{"formula": "PtSi3P2(014)", "sg": "P1", "case": "terminated by PtSi2.5P1.5 (out of PtSi3P2), with PtSi3P2 beneath, from the bulk band edges", "xc": "r²SCAN", "valence band maximum below the vacuum level [eV]": 5.02}
{"formula": "Te2SO7(010)", "sg": "Pmn21", "xc": "r²SCAN+rVV10", "valence band maximum below the vacuum level [eV]": 8.56}
{"formula": "BiCuO2", "sg": "P21/m", "case": "(001) surface", "xc": "r²SCAN+rVV10", "valence band maximum below the vacuum level [eV]": 4.39}
{"formula": "ScInAlN3(010)", "sg": "C2/c", "case": "14.0 Å thick", "xc": "HSE", "valence band maximum below the vacuum level [eV]": 5.09}